Computed values

When Sr4Zr4O11 in P1, triclinic is calculated with r2SCAN shifted to the HSE06 gap, the theoretical onset above band gap is 0.16 eV, the onset of direct absorption at 10 per μm is 1.72 eV, the direct absorption at 589 nm is 7.3 per μm and the efficiency of an ideal solar cell 0.5 μm thick by direct absorption is 27.9 %. We ran r2SCAN on Y6GaP2Se3 in C2/m, monoclinic and found that its interband ε2 (3 eV) is 7.1 and its interband ε2 (5 eV) is 7.0. We ran r2SCAN on TiNi3Pt4 in I4/mmm, tetragonal and found that its permittivity at 633 nm (ε1) is -3.7 and its permittivity at 633 nm (ε2) is 32. We ran r2SCANh on NaSnF2I in P21/m, monoclinic and found that its theoretical smallest direct gap is 3.926 eV.